Calculated properties

HSE run on layered perovskite rubidium tetrafluoromanganate(II) finished: maximum absolute local magnetic moment on Mn (atomic-sphere integration) = 4.26 Bohr magnetons